DFT results

Within hybrid DFT (HSE06), a complex of a missing titanium atom and a missing oxygen atom (V_Ti–V_O) in anatase TiO2 [I41/amd] (remark: the host may rearrange around v_O–v_Ti(+1); the host may rearrange around v_O–v_Ti(0)) is found to have a metastable (+1/0) CTL above the VBM of 1.74 eV and a metastable (+1/0) CTL below the CBM of 1.91 eV.

Within hybrid DFT (HSE06), a complex of germanium replacing aluminum and germanium replacing aluminum (Ge_Al–Ge_Al) in α-Al2O3 is found to have a metastable (+2/+1) CTL above the VBM of 5.40 eV, a metastable (+2/+1) CTL below the CBM of 2.70 eV, a metastable (+1/0) CTL above the VBM of 4.71 eV, a metastable (+1/0) CTL below the CBM of 3.39 eV, a metastable (0/−1) CTL above the VBM of 6.49 eV and a metastable (0/−1) CTL below the CBM of 1.62 eV.